Computed values

BaCaMgBi2 (Cmc2_1) by r²SCAN+rVV10 and r²SCAN (remark: signs depend on the cell's orientation) => piezoelectric strain coefficient d15 4.2 pC/N, piezoelectric strain coefficient d24 13.3 pC/N, piezoelectric strain coefficient d31 -3.5 pC/N, piezoelectric strain coefficient d32 9.1 pC/N, piezoelectric strain coefficient d33 -4.2 pC/N
MgZnSe2 (Pmn21) by r²SCAN+rVV10 and r²SCAN (remark: signs depend on the cell's orientation) => piezoelectric strain coefficient d15 5.7 pC/N, piezoelectric strain coefficient d24 6.3 pC/N, piezoelectric strain coefficient d31 2.0 pC/N, piezoelectric strain coefficient d32 3.1 pC/N, piezoelectric strain coefficient d33 -5.1 pC/N